monoclinic W3Zr2Si4 (P2_1/c) by r2SCAN => d_NN(Si–Si) 2.46 Å, distance between the nearest tungsten and silicon atoms 2.49 Å, distance between the nearest zirconium and silicon atoms 2.71 Å
orthorhombic C6H6O6U (Pnnm) by r2SCAN+rVV10 => distance between the nearest hydrogen and carbon atoms 1.08 Å, distance between the nearest carbon and oxygen atoms 1.26 Å, distance between the nearest uranium and oxygen atoms 1.77 Å
trigonal SnNpTlBr6 (P-31c) by r2SCAN+rVV10 => distance between the nearest neptunium and bromine atoms 2.90 Å, distance between the nearest tin and bromine atoms 2.97 Å, distance between the nearest thallium and bromine atoms 3.27 Å
orthorhombic Al5Fe6W (Cmmm) by r2SCAN => distance between the nearest iron and aluminum atoms 2.47 Å, distance between the nearest tungsten and iron atoms 2.51 Å
Sr3P6O6N8 (P-3) by r2SCAN => distance between the nearest phosphorus and oxygen atoms 1.53 Å, distance between the nearest phosphorus and nitrogen atoms 1.60 Å, distance between the nearest strontium and oxygen atoms 2.62 Å
tetragonal Ga2WTi3 (P4/mmm) by r2SCAN => distance between the nearest titanium and gallium atoms 2.72 Å, distance between the nearest titanium and tungsten atoms 2.72 Å
monoclinic In10Pb6S21 (C2/m) by r2SCAN => distance between the nearest indium and sulfur atoms 2.53 Å, distance between the nearest lead and sulfur atoms 2.78 Å
orthorhombic AlAg2BaS4 (I222) by r2SCAN => distance between the nearest aluminum and sulfur atoms 2.26 Å, distance between the nearest silver and sulfur atoms 2.47 Å, distance between the nearest barium and sulfur atoms 3.22 Å